When PoSe2 [Pbca] is calculated with HSE06+D3, the E_form is 0.1 eV atom⁻¹.